Formula, Symmetry, Method, "DD-r²SCANH direct–fundamental gap difference Eg,dir − Eg [eV]"
ZnHgS2, I-42d, DD-r2SCANH with spin-orbit coupling, 0.00